With DFT-r2SCAN, we obtain for Ba$_3$ZrF$_{10}$ in #63 a shear modulus of elasticity of 26.9 GPa, a Young's modulus of elasticity of 70.8 GPa, a lateral contraction ratio ν of 0.32, a theoretical density of 5.17 g/cm³, a K of 64.7 GPa and an elastic anisotropy (universal index) of 0.05.

With DFT-HSE06, we obtain for a N$_\text{i}$ center in non-crystalline SiN$_{1.333}$ (remark: this method missed its lab check in oxides; a learned potential made the glass; only 3 of 6 sites gave a value) a σ of the vertical level E − E$_V$ over sites, q = 0 → +1 of 0.18 eV.

Calculations on the (001) Hf$_3$GaO surface in #63 with DFT-r2SCAN yield a γ$_{surf}$ of 2.1 J m-2.

Calculations on Ti3Nb4V2 in P-1 with DFT-r2SCAN yield an average Ti Bader charge of 0.70 e, an average Nb Bader charge of -0.44 e and an average V Bader charge of -0.16 e.

Calculations on Gd$_7$Ni$_8$AlO$_{16}$ in #2 with DFT-r2SCAN (remark: the magnetic order is undecided) yield a maximum local magnetic moment of 6.85 μB, a μ$_{0M}$ of 0.99 T and an energy change from FM to the most stable non-FM ordering of -8 meV per magnetic atom.

Calculations on Si(111)/MoSi$_2$(110) heterointerface with Sb atoms occupying Si sites (areal density 1.95 × 10¹⁴ cm⁻²) with DFT-HSE06 (remark: an idealized interface; the same calculation in r2SCAN failed its lab check) yield a dopant-induced shift of the electron Schottky barrier of -0.25 eV.

With a learned potential, we obtain for non-crystalline Si-Al-O (cation ratio Si:Al = 78:22) a mass per unit volume of 2.263 g/cm³, a total atom concentration of 67.823 atoms/nm³ and an average cation CN of 4.013.

Calculations on the (210) CuBS$_2$ surface in #33 with r2SCAN+rVV10 (remark: may be polar) yield a γ$_{surf}$ of 0.7 J m-2.

Calculations on BC$_2$V$_6$ in #148 (biaxially strained by +1% in the (0001) plane) with DFT (LDA) yield an electronic DOS in a window of about ±0.2 eV centered on the Fermi energy of 0.891 states/eV per atom.

Calculations on BeCdSeTe in #25 (biaxially strained by +0.5% in the (100) plane) with DFT-HSE06 yield a maximum distance from Te to its first-shell neighbors of 2.467 angstrom and an out-of-plane strain normal to (100) of -0.361 %.

With DFT-r2SCAN, we obtain for a N$_\text{O}$ center in zirconium(IV) silicate in #141 a metastable charge-state transition level (2+/3+) referenced to the VBM of -0.13 eV.

Calculations on strontium thioaluminate in #97 with DD-RSH-CAM yield a theoretical energy band gap of 5.7 eV.

Calculations on FeRh$_4$Al$_5$ in #123 with DFT-r2SCAN (remark: the magnetic order is undecided) yield a net magnetic moment μ of 0.0 μB per atom.

Calculations on Ti3CoRu2Si3 in Amm2 with DFT-HSE06 yield a theoretical energy band gap of 0.0 eV.

Calculations on a Cl$_\text{O}$ center in sodium hydrogen phosphoramidate in #173 with DFT-HSE06 yield a charge-state transition level (-/+) referenced to the VBM of 4.63 eV and a charge-state transition level (-/+) under the CBM of 2.43 eV.

Calculations on Zr$_2$PdAl$_3$ in #166 with DFT-r2SCAN yield an interband contribution to ε$_2$ at 0.5 eV of 58, an interband contribution to ε$_2$ at 0.75 eV of 38, an interband contribution to ε$_2$ at 1 eV of 35, an interband contribution to ε$_2$ at 1.25 eV of 30, an interband contribution to ε$_2$ at 1.5 eV of 25 and an interband contribution to ε$_2$ at 2 eV of 18.